Calculated properties

compound, space group, case, functional, remark, defect formation enthalpy with the Fermi energy at midgap [eV]
GaAl3O6, P-1, "Si incorporated on the Ga sublattice (Si(Ga)), in the growth limit that most favours this defect", r²SCAN with HSE06 band edges, further charges may be stable, -0.16
YSc5N6, C2/m, "N vacancy (V(N)), 4i site, fractional coordinates 0.26, 0, 0.74, growth regime where this defect forms most readily", r²SCAN with HSE06 band edges, "further charges may be stable; Its formation energy is below zero at every Fermi level, so either the crystal takes up this defect in bulk, or a competing phase that would limit it isn't listed", -1.49
YCuTe2, P3m1, "Sb on Te's site, site 1c at 2/3 1/3 0.28, in the growth that favours it most", r²SCAN+rVV10 with HSE06 band edges, -, 0.64
LuY3O6, C2, "Ni on Lu's site, site 2a at 0 0 0, in the growth that favours it most", r²SCAN with HSE06 band edges, further charges may be stable, 1.29
chalcopyrite silver aluminium diselenide, I-42d, "Se vacancy (V(Se)), in the growth limit that most favours this defect", r²SCAN with HSE06 band edges, -, 2.05
Ca2Ti3O8, C2/m, "Ti-on-Ca antisite defect (Ti(Ca)), in the growth limit that most favours this defect", r²SCAN with HSE06 band edges, further charges may be stable, -2.35
Cu2InBSe4, I-4, "Si on B's site, in the growth that favours it most", r²SCAN with HSE06 band edges, -, 0.74
Cs2UO2(P2O7), Pmmn, "N incorporated on the O sublattice (N(O)), 2b lattice site, (x, y, z) = (0.25, 0.75, 0.09), growth limit where this defect forms most easily", r²SCAN with HSE06 band edges, -, 2.97